Calculated properties

1. MoK2Br6 [I4/m, No. 87]: r2SCAN+U+rVV10 electrons per atom (filled shells, K 3p) 6.0, band centre from the valence band top (filled shells, K 3p) -12.15 eV, electrons per atom (filled shells, Mo 4d) 4.5, band centre from the valence band top (filled shells, Mo 4d) -2.85 eV, electrons per atom (filled shells, Br 4p) 5.4, band centre from the valence band top (filled shells, Br 4p) -1.54 eV